Calculated properties

At the DFT-r2SCAN level, Nb2Co5ZnB2 (space group P4/mbm) shows an energy above the convex hull of 54 meV atom⁻¹, a cohesive energy of the solid of 5.33 eV per atom, a density of states at the Fermi level of 0.58 per eV per atom, a bare linear specific-heat coefficient γb of 13.7 mJ/(mol K²) and a density ρ of 8.60 g/cm^3. At the DFT-r2SCAN level, La2In3Ge3 (space group Pmmm) shows an energy above the convex hull of 81 meV atom⁻¹, a cohesive energy of the solid of 3.84 eV per atom, a density of states at the Fermi level of 0.51 per eV per atom, a bare linear specific-heat coefficient γb of 9.52 mJ/(mol K²) and a density ρ of 7.14 g/cm^3. At the DFT-r2SCAN level, PdTi4S8 (space group C2/m) shows an energy above the convex hull of 0.0 meV atom⁻¹, a cohesive energy of the solid of 4.99 eV per atom, a density of states at the Fermi level of 0.20 per eV per atom, a bare linear specific-heat coefficient γb of 6.0 mJ/(mol K²) and a density ρ of 3.83 g/cm^3. At the r2SCAN+rVV10, harmonic level, AgScS2 (space group P3m1) (element: Ag) shows a first phonon band gap edge ratio from r2SCAN (upper/lower, 1 when there is no gap) of 1, a zero-point energy EZP from r2SCAN phonons of 34.7 meV atom⁻¹, a vib. entropy (298 K, r2SCAN) of 141.6 J/(mol K), an Ag phonon band center from r2SCAN of 60 cm-1, an average force constant of the Ag atoms from the r2SCAN meta-GGA of 43 N/m and an RMS displacement of Ag along one axis at 0 K (r2SCAN) of 0.0645 Å. At the r2SCAN+rVV10 level, BaN (space group C2/m) shows an energy above the convex hull of 63 meV atom⁻¹, a cohesive energy of the solid of 4.16 eV per atom, a density of states at the Fermi level of 0.68 per eV per atom, a bare linear specific-heat coefficient γb of 3.20 mJ/(mol K²) and a density ρ of 4.27 g/cm^3. According to r2SCAN+rVV10, HfO2-SiO2-La2O3 glass (22.2 mol% SiO2 and 5.8 mol% La2O3, balance HfO2) (remark: a learned potential made the glass) has a S_vib(300 K) of 2.38 k_B per atom and a ZPVE of 73.5 meV atom⁻¹. At the DFT-r2SCAN level, Ba4Nb3O10 (space group I4/mmm) shows a molar heat capacity at constant volume at 50 K of 70 J/(mol K), a molar heat capacity at constant volume at 100 K of 167 J/(mol K), a molar heat capacity at constant volume at 200 K of 294 J/(mol K), a molar heat capacity at constant volume at 298 K of 352 J/(mol K), a molar heat capacity at constant volume at 600 K of 403 J/(mol K) and a molar heat capacity at constant volume at 1000 K of 416 J/(mol K). According to PBEsol+DMFT, RuPt2Au (space group P4/mmm) has an electronic specific-heat coefficient γ of 12.628 mJ/(mol K²). At the r2SCAN+DMFT at 600 K with a fixed double counting level, SmVSb3 (space group Pbcm) (remark: 4f levels left out) shows a DMFT magnetic-ion character of the band-edge states (lesser of the two edge values, 0 if there is no gap or a broad band defines it) of 0.00 % and an electronic heat capacity coefficient by DMFT of 22.85 mJ/(mol K²). According to DFT-r2SCAN, Fe6RhIr (space group P4/mmm) has an energy above the convex hull of 8 meV atom⁻¹, a cohesive energy of the solid of 5.23 eV per atom, a density of states at the Fermi level of 0.31 per eV per atom, a bare linear specific-heat coefficient γb of 5.92 mJ/(mol K²), a density ρ of 10.31 g/cm^3 and a ΔHf (incl. SOC) of -0.155 eV per atom. According to DFT-r2SCAN, Cs4K2Cd2O (space group C2/m) has an energy above the convex hull of 84 meV atom⁻¹, a cohesive energy of the solid of 1.39 eV per atom, a density of states at the Fermi level of 0.33 per eV per atom, a bare linear specific-heat coefficient γb of 7.02 mJ/(mol K²) and a density ρ of 3.23 g/cm^3. At the PBEsol+DMFT level, NbGa3 (space group I4/mmm) (+1.6% uniaxial strain along [001]) shows an electronic specific-heat coefficient γ of 1.908 mJ/(mol K²). According to DFT-r2SCAN, La14Co3Au6 (space group P3m1) has an energy above the convex hull of 53 meV atom⁻¹, a cohesive energy of the solid of 4.36 eV per atom, a density of states at the Fermi level of 1.02 per eV per atom, a bare linear specific-heat coefficient γb of 55.2 mJ/(mol K²), a density ρ of 8.08 g/cm^3 and a ΔHf (incl. SOC) of -0.476 eV per atom. According to r2SCAN+rVV10, Rb2Ag3Cl8 (space group P4/mmm) has an energy above the convex hull of 49 meV atom⁻¹, a cohesive energy of the solid of 2.80 eV per atom, a density of states at the Fermi level of 0.21 per eV per atom, a bare linear specific-heat coefficient γb of 6.5 mJ/(mol K²) and a density ρ of 3.86 g/cm^3. At the PBEsol+DMFT level, VPt4 (space group C2/m) shows an electronic specific-heat coefficient γ of 17.495 mJ/(mol K²). According to DFT-r2SCAN, La2Al3Si (space group Pmm2) has an energy above the convex hull of 8 meV atom⁻¹, a cohesive energy of the solid of 4.52 eV per atom, a density of states at the Fermi level of 0.39 per eV per atom, a bare linear specific-heat coefficient γb of 5.46 mJ/(mol K²) and a density ρ of 4.39 g/cm^3. At the DFT-r2SCAN level, La3Ru3Zn8 (space group Immm) shows an energy above the convex hull of 72 meV atom⁻¹, a cohesive energy of the solid of 3.31 eV per atom, a density of states at the Fermi level of 0.51 per eV per atom, a bare linear specific-heat coefficient γb of 16.8 mJ/(mol K²) and a density ρ of 7.75 g/cm^3. According to PET-MAD, harmonic, on a structure that the potential relaxed and DFT didn't, IrSF (space group P61) has an upper edge divided by lower edge of the lowest-frequency gap in the phonon spectrum computed with a machine-learning force field (1 without a gap) of 1.36, a ZPE (MLIP) of 53.0 meV atom⁻¹ and a MLIP vibrational entropy S_vib at 298 K of 68.1 J/(mol K). According to DFT-r2SCAN, Ce4Tm11S22 (space group C2/m) has an energy above the convex hull of 0.0 meV atom⁻¹, a density of states at the Fermi level of 0.08 per eV per atom, a bare linear specific-heat coefficient γb of 7.0 mJ/(mol K²), a density ρ of 6.04 g/cm^3 and a net magnetisation (Tm-4f moments not included) of 0.00 μB per formula unit. According to PBEsol+DMFT, BaPt3Ni2 (space group P6/mmm) has an electronic specific-heat coefficient γ of 23.388 mJ/(mol K²). According to PBEsol+DMFT, MnCoNi2Al4 (space group P4/mmm) has an electronic specific-heat coefficient γ of 18.312 mJ/(mol K²). According to DFT-r2SCAN, Zr3Mn3Ge2Si (space group P-62m) has an energy above the convex hull of 0.0 meV atom⁻¹, a cohesive energy of the solid of 5.09 eV per atom, a density of states at the Fermi level of 0.40 per eV per atom, a bare linear specific-heat coefficient γb of 8.55 mJ/(mol K²) and a density ρ of 6.73 g/cm^3. At the DFT-r2SCAN level, AuSn with 2/10 of the Au sublattice occupied by Co shows a volumetric change from elements to compound of -1.54 %, a formation enthalpy ΔHf of -0.1429 eV/atom and an energy relative to competing phases of 0.0241 eV/atom. According to DFT-r2SCAN, TiCrC2 (space group P63/mmc) has an energy above the convex hull of 60 meV atom⁻¹, a cohesive energy of the solid of 6.28 eV per atom, a density of states at the Fermi level of 0.08 per eV per atom, a bare linear specific-heat coefficient γb of 0.76 mJ/(mol K²) and a density ρ of 5.65 g/cm^3.